Simulation summary

Compound  Symmetry  System  Method  Theoretical energy band gap [eV]
CoPt$_8$ intermetallic  I4/mmm, tetragonal  (001)-plane biaxial strain: +1.5%  WC  0.00
rubidium magnesium manganese fluoride Rb$_4$Mg$_3$MnF$_{12}$  Im$\bar{3}$m, cubic  -  HSE06  6.37